Computed values

| formula | symmetry | case | theory | remark | result |
|---|---|---|---|---|---|
| CuTcO4 | I-4 | - | r²SCAN+U | - | total magnetic moment per atom 0.00 μB/atom |
| BeCdSi2P4 | #82 | substitutional carbon on the phosphorus site | r²SCAN with HSE06 band edges | - | (0/+) defect level above the top of the valence band 0.02 eV; (0/+) defect level below the bottom of the conduction band 2.04 eV; (-/0) defect level above the top of the valence band 0.05 eV; (-/0) defect level below the bottom of the conduction band 2.01 eV |
| Cs3RbTl2F9 (cesium rubidium thallium fluoride) | #164 | - | r2SCAN meta-GGA | - | CIELAB lightness L* 23; redness (a*) 5; colour coordinate b* 3; C*_ab 6 |
| LaFeB | P4/nmm | - | r²SCAN+rVV10 | - | real relative permittivity (n² − k²) at 633 nm -2.7; ε_2 at 633 nm 17 |
| Pb4Sn2S3Se3 | #8 | - | HSE06 hybrid DFT | - | calculated direct band gap 0.598 eV |
| Cs4Au6S5 (cesium gold sulfide) | #157 | - | r²SCAN and r²SCAN+rVV10 | signs depend on the cell's orientation | r33 (electronic contribution) -2.28 pm/V; r13 (electronic contribution) 0.39 pm/V; r11 (electronic contribution) 0.10 pm/V; r51 (electronic contribution) 0.49 pm/V |
| La-Pt-Ga compound La2PtGa3 | #44 | - | r2SCAN meta-GGA | - | lowest zone-center optical phonon frequency (negative if imaginary) 55.99 cm^-1 |
| Na5GdMo4O16 (sodium gadolinium molybdenum oxide) | #88 | - | r2SCAN meta-GGA | - | largest phonon frequency in the Brillouin zone 950 cm^-1; highest long-wavelength LO phonon frequency ω_LO 948 cm^-1; average phonon wavenumber 352 cm^-1; Debye temperature from the mean phonon frequency 675 K; maximum phonon gap width Δω_max 335 cm^-1; zero-point vibrational energy 65.5 meV per atom |